Compound & Space group & Functional & Net magnetic moment per formula unit [μB] \\
\hline
K$_{2}$Li$_{13}$CuSi$_{4}$O$_{16}$ & C2/m, #12 & r²SCAN & 0.00 \\